Computed values

- PdNi2Si6 (I4/mmm, #139): DFT-PBEsol conventional cell volume (Z = 2) 251.7 Å³
- Ca3YAu4Li4 (Cm): r2SCAN+SOC unit-cell volume (Z = 2) 512.2 Å³
- BaMn3Ge2 (P6_3/mmc, #194): DFT (r2SCAN) unit cell volume 257.5 Å³, number of atoms in the cell 12, volume per atom 21.46 Å³
- ZrGa2F8 (C2/m, #12): DFT-PBEsol unit-cell volume 314.7 Å³, number of formula units Z 2
- monoclinic K2TeBr6: r2SCAN+rVV10 conventional cell volume (Z = 2) 594.4 Å³
- AlTaC2 (P4/mmm, #123): DFT-PBEsol conventional cell volume 41.44 Å³, number of atoms in the cell 4, volume per atom 10.36 Å³
- MnGa3 (P42/mnm): DFT (r2SCAN) unit cell volume (16 atoms) 265.4 Å³
- BiPb2TaO6 (Fm-3m): SevenNet-l3i5 (machine-learned potential) unit cell volume 636.5 Å³, number of formula units Z 4, volume per atom 15.91 Å³
- K2ThSnSe4 (P2/m, #10): DFT-PBEsol unit cell volume (Z = 1) 242.8 Å³
- Zn2WO5 (C222_1, #20): DFT (r2SCAN) unit cell volume (Z = 4) 371.5 Å³, volume per atom 11.61 Å³
- Cd2Sn3O8 (C2/m, #12): DFT-PBEsol volume of the conventional unit cell (Z = 2) 356.3 Å³
- Sb2Se2Te (Cm, #8): r2SCAN+D3(BJ) unit cell volume 288.7 Å³, number of atoms in the cell 10
- LaCu2 (P6/mmm, #191): DFT (r2SCAN) cell volume (Z = 1) 61.85 Å³
- LaPdIn2Si (I4mm, #107): DFT (r2SCAN) volume of the unit cell 225.2 Å³, number of formula units Z 2
- BaPdS3 (P6_3/mmc, #194): DFT-PBEsol volume of the conventional unit cell (10 atoms) 221.1 Å³
- Ag3Pd2Sn (C2): DFT-PBEsol unit cell volume (12 atoms) 198.8 Å³, volume per atom 16.56 Å³